Simulation summary

formula	space group	system	method	result
tetragonal Cr1 In1 Zr2	P4/mmm, No. 123	-	r2SCAN	interband ε2 at 0.5 eV 20; interband ε2 at 0.75 eV 22; interband ε2 at 1 eV 25; interband ε2 at 1.25 eV 23; interband ε2 at 1.5 eV 24; interband ε2 at 2 eV 28
orthorhombic Pb1 Sc2 Se4	Pnma, No. 62	-	HSE06	calculated bandgap 1.98 eV
monoclinic Mo1 Se2 Te2 V1	Pm, No. 6	freestanding sheet, thickness 1 layer	r²SCAN+rVV10	formation energy from the elements -0.44 eV/atom
orthorhombic Bi3 Mn1 Rh1	Cmmm, No. 65	-	r²SCAN+rVV10	theoretical density 10.42 g/cc; cohesive energy 3.55 eV/atom; density of states at the Fermi level 0.38 per eV per atom
monoclinic Gd1 O6 Os1 Sr2	P2₁/c, No. 14	-	r2SCAN	⟨q_Bader⟩(Sr) 1.62 e; ⟨q_Bader⟩(Gd) 2.10 e; ⟨q_Bader⟩(Os) 2.35 e; ⟨q_Bader⟩(O) -1.28 e
post-perovskite CaSnO₃	-	evaluated at temperature T = 600 K	r2SCAN	cutoff frequency for 50% of the phonon heat transport 105 cm-1; cutoff frequency for 90% of the phonon heat transport 299 cm-1
monoclinic Ba2 P1 Sb1 Zn1	P2₁/m, No. 11	-	HSE06 + spin-orbit coupling	undoped Seebeck coefficient along the best-conducting direction at 600 K 507 uV/K; undoped Seebeck coefficient along the best-conducting direction at 900 K 325 uV/K; intrinsic Seebeck coefficient along the second most conductive axis at 900 K -29 uV/K; S (undoped, third-best conducting axis, 600 K) -354 uV/K; S (undoped, third-best conducting axis, 900 K) -309 uV/K
Y4InS2	Cmcm	-	r²SCAN+rVV10	Y-4d N(EF) per eV per Y atom 0.89; In-5s N(EF) per eV per In atom 0.011; In-5p N(EF) per eV per In atom 0.20; S-3p N(EF) per eV per S atom 0.055